Calculated properties

At the r²SCAN with HSE06 band edges level, a Zr vacancy in B2 K2 O6 Zr1 in R-3m (in the growth that favours it most) shows a formation energy at the VBM for charge state -2 of 10.35 eV, a formation energy at the VBM for charge state -3 of 12.23 eV and a formation energy at the VBM for charge state -4 of 15.16 eV.
According to r²SCAN+U, Ac4 Fe1 Ni3 O12 in P-1 has a net magnetization of 0.39 T and a spin polarization at E_F of 100 %.
At the HSE06 + SOC level, hole carriers in Ba2 S4 Sn1 Sr1 in Imma shows a Seebeck coefficient α for a doping density of 1e+18/cm³ at 900 K of 755 uV/K, a Seebeck coefficient α for a doping density of 1e+19/cm³ at 900 K of 556 uV/K, a Seebeck coefficient α for a doping density of 1e+20/cm³ at 900 K of 358 uV/K and a Seebeck coefficient α for a doping density of 1e+21/cm³ at 900 K of 162 uV/K.
At the r2SCAN level, Cs1 Ga7 in R-3m shows a superconducting energy gap of 0.22 meV, a relative variation of the superconducting energy gap Δ of 55 %, a London magnetic penetration depth of 97 nm, a coherence length ξ of 310 nm, an electronic specific heat coefficient γ including electron-phonon enhancement of 6.3 mJ/(K² mol of formula units) and a density of states at the Fermi level for both spins of 0.21 per eV per atom.
At the r²SCAN+rVV10 shifted to the HSE06 gap level, Al1 Cs2 K1 Sb2 in Ibam shows a computed excess of the optical onset over the energy gap of 0.28 eV, an absorption threshold for vertical transitions at α = 10 μm⁻¹ of 2.25 eV, a direct optical absorption coefficient α at λ = 589 nm of 5.8 per μm and a maximum theoretical PV efficiency for a 0.5-micrometer-thick absorber (direct absorption only) of 19.9 %.
At the r²SCAN+U level, Cs2CaMnF6 in Fm-3m shows a magnetic moment on the manganese atom of 4.30 μ_B.
According to r²SCAN+rVV10 with HSE06 band edges, Cd(0001) on Sc2O3(110) (bixbyite structure) has an electron barrier height of 2.31 eV.
According to r2SCAN, Ga2 Mg9 Zn1 in P4/mmm has a distance between the nearest magnesium and gallium atoms of 3.04 angstrom, a NN Mg–Mg separation of 3.04 angstrom and a distance between the nearest magnesium and zinc atoms of 3.04 angstrom.
At the PBEsol level, O4 Rb2 Te1 in I4/mmm shows a C13 of 22.92 GPa, a C33 of 75.77 GPa, a C44 of 15.63 GPa, a Hill-averaged Poisson ratio of 0.253, a polycrystalline longitudinal sound velocity of 4.507 km s⁻¹ and a shear sound speed (polycrystalline) of 2.593 km s⁻¹.
At the r²SCAN+rVV10 level, the potassium chloride (110)/barium cerate (001) interface, coincidence cell 2 shows an interface separation energy of 0.732 J/m², a shortest distance across the interface of 2.79 angstrom and an interface dipole barrier of -0.476 eV.
At the r2SCAN level, Al1 La1 Mn1 Ni3 in P-6m2 shows a cell volume per atom of 15.6 Å^3/atom.
According to r2SCAN, Ge1 Ir2 Si1 in P21/c has a second-order elastic constant C46 of 2.1 GPa.
According to r2SCAN, Gd5Pb3 in P63/mcm has a one-dimensional r.m.s. amplitude of vibration of gadolinium atoms at 0 K of 0.038 angstrom and a one-dimensional r.m.s. amplitude of vibration of lead atoms at 0 K of 0.034 angstrom.
According to r²SCAN+rVV10, the nickel antimonide (10-11)/Ba2Nb5O9(001) interface has an interface separation energy of 1.46 J/m², a shortest distance across the interface of 1.89 angstrom and a contact potential V_c of 1.30 eV.
According to HSE06 + SOC, hole carriers in elpasolite Rb2KBiF6 has a Seebeck coefficient α for a doping density of 1e+18/cm³ at 300 K of 718 uV/K, a Seebeck coefficient α for a doping density of 1e+19/cm³ at 300 K of 520 uV/K, a Seebeck coefficient α for a doping density of 1e+20/cm³ at 300 K of 324 uV/K and a Seebeck coefficient α for a doping density of 1e+21/cm³ at 300 K of 138 uV/K.
At the r2SCAN level, the (100) surface of Ba2BiO in I4/mcm shows a r2SCAN-calculated energy of nondissociative adsorption of NH3 of -0.62 eV.
At the r2SCAN level, B12 Cl12 Cs2 in R-3 shows an average on-site force constant of Cs of 17 N/m, an average on-site force constant of B of 381 N/m and an average on-site force constant of Cl of 131 N/m.
At the r²SCAN with HSE06 band edges level, an Al-on-Te antisite defect in Al1 O6 Sc1 Te1 in P-31c (in the growth that favours it most) (remark: further charges may be stable) shows a formation energy ΔE_f with the Fermi level at the center of the bandgap of 3.08 eV.
At the r²SCAN+U level, Ag2 Cu1 F6 Tl1 in P-1 shows a heat of formation of -1.63 eV per atom.
According to r2SCAN, Ag1 Bi1 O6 Sr2 in P21/c has a compression modulus of 86 GPa.
At the HSE06 level, Ga5 Ru1 Sc1 in P4/mmm shows a C33 of 161.6 GPa, a C44 of 62.42 GPa, a Hill-averaged Poisson ratio of 0.293, a polycrystalline longitudinal sound velocity of 4.921 km s⁻¹, a shear sound speed (polycrystalline) of 2.662 km s⁻¹ and a Debye temperature from elastic wave velocities of 344.2 K.
According to r2SCAN, TiTa2V2B6 in Cmmm has a B 2p electron count per atom (filled states) of 2.6 and a mean energy of the filled boron 2p states measured from the Fermi level of -4.96 eV.
According to r²SCAN with HSE06 band edges, substitutional Sn on the Dy site in cubic Dy2O3 (site 8a at 0 0 0, in the growth that favours it most) has a formation energy ΔE_f with the Fermi level at the center of the bandgap of 0.15 eV.
At the r²SCAN+rVV10 level, C12H14CuN4O5 in C2 shows a copper phonon band centre of 206 cm-1, a carbon phonon band centre of 883 cm-1, an oxygen phonon band centre of 467 cm-1, a nitrogen phonon band centre of 696 cm-1 and a hydrogen phonon band centre of 1685 cm-1.